First-principles data

Ra2CaBr6 (space group P-62m) / r2SCAN+rVV10 / static dielectric constant 10.5